Computed values

Sc2InS in R-3m was studied in r²SCAN, where its formation enthalpy equals -1.32 eV/atom.
Within r2SCAN+rVV10, hexagonal LaAuBi in P63/mmc is found to have a bulk modulus of 67 GPa.
Within GGA-PBEsol, monoclinic OsRuFe2P8 in C2/m is found to have a volume per atom of 13.4 Å³ per atom.
Al2PAs in R3m (-2.4% biaxial strain in the (10-10) plane, other dimensions held) was studied in GW (G0W0@r2SCAN), where its theoretical electronic band gap equals 2.02 eV.